Computed values

## Zn₂WO₄ (C2/c, no. 15), point defect Ag_Zn
the study of a defect (r2SCAN, against HSE06's band edges) results
defect formation energy E_f (E_F at midgap, most favorable chemical potentials): 0.75 eV
formation energy of the defect on its preferred site (Fermi level at midgap, most favourable chemical potentials): 0.75 eV

## MgAl₂O₄ spinel, point defect Neᵢ
the study of a defect (r2SCAN, against HSE06's band edges) results
defect formation energy E_f (E_F at midgap, most favorable chemical potentials): 3.48 eV
interstitial formation energy at mid-gap (elemental reference): 3.48 eV